First-principles data

Lu2ReC2 (space group Pnma); r2SCAN; density of states at the Fermi level 0.32 per eV per atom
MgCu₄P₃ (space group P4/mmm); r2SCAN; density of states at the Fermi level 0.20 per eV per atom
MnFe₃Co₄ (space group Im3̄m); r2SCAN; density of states at the Fermi level 0.17 per eV per atom
CdTlSb (space group Pnma); r2SCAN+rVV10; density of states at the Fermi level 0.015 per eV per atom
Ca₆Cu₃Ge₅ (space group Cm); r2SCAN; density of states at the Fermi level 0.34 per eV per atom
Nb3V3Pt2 (space group R32); r2SCAN; density of states at the Fermi level 0.89 per eV per atom
La₆Ge₂BiTe₃ (space group C2/m); r2SCAN+rVV10; density of states at the Fermi level 0.24 per eV per atom
ScPt2Ga (space group P63/mmc); r2SCAN; density of states at the Fermi level 0.59 per eV per atom